Calculated properties

Calculations on Cd3Al5 (P2/m, No. 10) with DFT (r2SCAN) yield a unit-cell volume (Z = 1) of 150.7 Å³ and a volume per atom of 18.84 Å³.
Calculations on Li3Zn (I4/mmm, No. 139) with r²SCAN+rVV10 yield a unit cell volume of 129.7 Å³ and a number of atoms in the cell of 8.
With optB88-vdW, we obtain for LaZnAl (P4/nmm, No. 129) a unit cell volume of 140.0 Å³, a number of formula units Z of 2 and a volume per atom of 23.34 Å³.
With rev-vdW-DF2, we obtain for Ge4SSe2Te (Pm, No. 6) a cell volume V of 192.9 Å³, a number of formula units Z of 1 and a volume per atom of 24.11 Å³.
With DFT (PBEsol), we obtain for Hf2Sn (I4/mmm, No. 139) a cell volume V (Z = 2) of 126.6 Å³.
Calculations on La2IrCuSb4 (P-4m2) with PET-OMat-S (machine-learned potential) yield a unit-cell volume of 203.4 Å³ and a number of formula units Z of 1.
Calculations on Nb2CoB2 (P4/mbm, No. 127) with DFT (r2SCAN) yield a unit cell volume of 113.3 Å³, a number of atoms in the cell of 10 and a volume per atom of 11.33 Å³.
Calculations on GaSb3SeTe5 (Pm, No. 6) with PET-OMat-S+D3(BJ) (machine-learned potential) yield a cell volume V of 293.7 Å³ and a number of formula units Z of 1.
Calculations on tetragonal CsO2 (I4/mmm, No. 139) with CHGNet 0.3.0 (machine-learned potential) yield a unit cell volume (Z = 2) of 153.2 Å³ and a volume per atom of 25.53 Å³.
Calculations on CFN (Pmmn, No. 59) with r²SCAN+D3(BJ)-ATM yield a volume of the unit cell (Z = 2) of 102.7 Å³.
With DFT (r2SCAN), we obtain for K2YCoO4 (Pm, No. 6) a unit cell volume of 120.8 Å³, a number of formula units Z of 1 and a volume per atom of 15.10 Å³.
Calculations on Fe5GaSi4 (R-3m, No. 166) with DFT (r2SCAN) yield a unit cell volume (hexagonal axes, Z = 3) of 312.0 Å³ and a volume per atom of 10.40 Å³.
With revPBE, we obtain for PdCd (P-6m2, No. 187) a unit cell volume of 36.74 Å³ and a number of formula units Z of 1.
Calculations on Mo3GaSi5 (C2, No. 5) with DFT (r2SCAN) yield a unit cell volume of 244.8 Å³ and a number of atoms in the cell of 18.
Calculations on VSbO5 (Amm2, No. 38) with MACE-MPA-0 (machine-learned potential) yield a unit cell volume (Z = 2) of 183.7 Å³ and a volume per atom of 13.12 Å³.
With PET-OMat-S (machine-learned potential), we obtain for WPt2Cu (P4/mmm, No. 123) a unit cell volume (4 atoms) of 58.90 Å³ and a volume per atom of 14.72 Å³.